Formula, Symmetry, Functional, Remark, Result
Cd5 Hg1 S4 Te2, No. 1, HSE06, -, unit cell volume (Z = 1) 342.1 Å³; volume per atom 28.51 Å³
Be1 Cd1 Se2 Te2 Zn2, No. 35, r2SCAN, -, unit cell volume (16 atoms) 408.4 Å³
Au1 Ir3 Sn4 Sr2, No. 115, r2SCAN, -, unit cell volume 229.7 Å³; number of formula units Z 1
InBSb2, P-4m2, PBEsol, -, unit cell volume 101.7 Å³; number of formula units Z 1
O16 Pb1 Th7, No. 225, HSE06, -, unit cell volume 1371 Å³; number of formula units Z 4
HfV3Ru4, P4/mmm, HSE06, doubtful, unit cell volume 114.9 Å³; number of formula units Z 1; volume per atom 14.36 Å³
As4 Hf1 Ni2 Pd2 Zr2, No. 6, r2SCAN, -, unit cell volume 187.8 Å³; number of atoms in the cell 11
Nb, -, MACE-MPA-0 (machine-learned potential), -, unit cell volume (2 atoms) 36.50 Å³
Fe2 O6 Si1 Sr1, No. 5, PBE+U, -, unit cell volume 502.4 Å³; number of formula units Z 4
SrLi2PtPb, I4mm, r2SCAN+SOC, -, unit cell volume (10 atoms) 230.3 Å³
Ag2 Au1 In1, No. 187, PBEsol+D3(BJ), -, unit cell volume 69.57 Å³; number of formula units Z 1
GeSe2, I-42d, r2SCAN, -, unit cell volume (12 atoms) 338.2 Å³
B2 C1 Te1, No. 156, rev-vdW-DF2, -, unit cell volume (Z = 1) 50.95 Å³; volume per atom 12.74 Å³
Fe1 Ni1 Y2, No. 38, r2SCAN, -, unit cell volume 170.6 Å³; number of formula units Z 2
Ge1 Li4 O2 S2, No. 63, LDA, -, unit cell volume (Z = 4) 486.4 Å³
V6MnRu, P4/mmm, PBEsol, -, unit cell volume 99.90 Å³; number of atoms in the cell 8
Nb1 Se1, No. 194, rMS-RPBEl, -, unit cell volume 70.26 Å³; number of formula units Z 2; volume per atom 17.56 Å³
Ge1 O4 Si1, No. 186, revPBE+D3(BJ), -, unit cell volume 229.3 Å³; number of formula units Z 2
Al1 Ga2 N3, No. 8, MACE-MPA-0 (machine-learned potential), -, unit cell volume 272.7 Å³; number of formula units Z 4; volume per atom 11.36 Å³
KTlI2, Amm2, r2SCAN+rVV10, -, unit cell volume 313.5 Å³; number of formula units Z 2; volume per atom 39.19 Å³
Ag8 Ba2 Hg1 Zn1, No. 187, BLYP, -, unit cell volume 306.9 Å³; number of formula units Z 1
Cu1 Ge2, No. 139, PET-OMat-S (machine-learned potential), -, unit cell volume 101.3 Å³; number of formula units Z 2
C1 N2 Nb3 Ru1, No. 44, HISS, -, unit cell volume (Z = 2) 159.5 Å³
KLiTe, P4/nmm, r2SCAN, -, unit cell volume (Z = 2) 180.4 Å³
Ag5 Mg1 Sr1, No. 119, PBEsol, -, unit cell volume (14 atoms) 279.7 Å³
Fe9Co2Pd, P4/mmm, LDA, -, unit cell volume (12 atoms) 131.9 Å³; volume per atom 10.99 Å³
Mn2 Ni2 Pd1 Pt1, No. 123, r2SCAN, -, unit cell volume (6 atoms) 80.67 Å³
La1 Li2 O2 Pr1 Se2, No. 99, r2SCAN, -, unit cell volume (Z = 1) 150.8 Å³; volume per atom 18.85 Å³
La6Al3Ga2Ge, C2, HSE03, -, unit cell volume 688.6 Å³; number of formula units Z 2
As6 B1 Ga3 In2, No. 25, optB88-vdW, -, unit cell volume 289.5 Å³; number of formula units Z 1
Ga4SbAs3, P-43m, PBEsol, -, unit cell volume 193.0 Å³; number of formula units Z 1
Be2 Ge1 N4 Si1, No. 31, r2SCAN, -, unit cell volume 139.7 Å³; number of formula units Z 2